Formula & Space group & Method & Result \\
\hline
NiSn(BO3)2 & R-3 & r2SCAN+U & cell volume (hexagonal axes) 284.1 Å³; number of formula units Z 3 \\
thallium bismuth copper selenide (Tl2BiCu3Se4) & P-1 & r2SCAN+rVV10 & unit cell volume (Z = 2) 476.2 Å³; volume per atom 23.81 Å³ \\
CsVS2O6 & Cc & PBE+U & conventional cell volume 705.2 Å³; number of atoms in the cell 40 \\
vanadium tungsten molybdenum oxide (V4WMo3O22) & P1 & r²SCAN & cell volume 429.3 Å³; number of formula units Z 1; volume per atom 14.31 Å³ \\
Sr2GeSe4 & P21/m & AM05 & unit cell volume (Z = 2) 401.2 Å³; volume per atom 28.66 Å³ \\
RuIr3Ni2Si3 & P3m1 & MACE-MPA-0 (machine-learned potential) & cell volume 129.8 Å³; number of atoms in the cell 9 \\
SiC & R3m & Tersoff (force field) & unit-cell volume (hexagonal axes, 24 atoms) 252.0 Å³; volume per atom 10.50 Å³ \\
yttrium zinc silicide (YZn2Si2) & I4/mmm & r²SCAN & unit cell volume 173.1 Å³; number of atoms in the cell 10 \\
w-BN & P63mc & LDA & conventional cell volume 23.12 Å³; number of atoms in the cell 4 \\
KSc4Zr6C9F2 & R-3m & r2SCAN+rVV10 & unit cell volume (hexagonal axes, 66 atoms) 879.8 Å³; volume per atom 13.33 Å³ \\
sodium lithium vanadium oxide (Na2LiVO4) & I-4 & r²SCAN & cell volume (Z = 2) 206.6 Å³ \\
Ta8Co3C & P422 & r²SCAN & unit cell volume 176.9 Å³; number of formula units Z 1 \\
CrMn2Ru & P4/mmm & r²SCAN & volume of the unit cell 54.72 Å³; number of formula units Z 1 \\
silver indium oxide (Ag2InO4) & I41/a & PBEsol & cell volume (Z = 4) 332.3 Å³ \\
BaAgPO4 & I-4 & SevenNet-0 (machine-learned potential) & cell volume V (Z = 2) 278.1 Å³ \\
Mg2Cd2S3Se & Amm2 & HSE06 & unit cell volume 398.2 Å³; number of formula units Z 2; volume per atom 24.89 Å³ \\
cobalt nickel silver antimonide (Co3Ni2AgSb6) & R-3 & r²SCAN & volume of the unit cell (hexagonal axes) 641.7 Å³; number of atoms in the cell 36; volume per atom 17.82 Å³ \\
ZnAl2GeO6 & P-3m1 & r2SCAN+D3(BJ)-ATM & volume of the conventional unit cell 105.3 Å³; number of atoms in the cell 10 \\
Pt2PbSi & Pmc21 & PBE & unit-cell volume 164.6 Å³; number of formula units Z 2; volume per atom 20.58 Å³ \\
Ge2BiSbSe5 & R3m & vdW-DF3-opt1 & unit-cell volume (hexagonal axes) 688.5 Å³; number of atoms in the cell 27 \\
Nb2Mo2SSe7 & P3m1 & rVV10 & volume of the conventional unit cell (12 atoms) 261.1 Å³ \\
ordered Sn0.75Ge0.25O2 & Immm & rev-vdW-DF2 & volume of the unit cell (24 atoms) 279.8 Å³ \\
N-melilite (Y2Si3O3N4) & - & r²SCAN & conventional cell volume (24 atoms) 282.5 Å³; volume per atom 11.77 Å³ \\
cobalt scandium tungsten oxide (CoSc7W12O48) & P1 & r²SCAN & unit-cell volume 1210 Å³; number of formula units Z 1 \\